Computed values

At the r2SCAN level, trigonal lithium potassium sulfate [P31c] shows a ratio of bulk to shear moduli (K/G) of 3.28, a longitudinal wave velocity of 4.82 km/s, a transverse speed of sound of 2.24 km/s, a v<sub>m</sub> of 2.53 km/s, a Debye temperature (Θ<sub>D</sub>) of 312 K and a glass limit of κ<sub>lat</sub> of 0.89 W m-1 K-1.

At the PBEsol level, tetragonal Zn<sub>2</sub>AuY<sub>3</sub>(1 1 0) surface [P4/mmm] (7.5 Å slab) shows a specific surface energy of 1.19 J/m^2.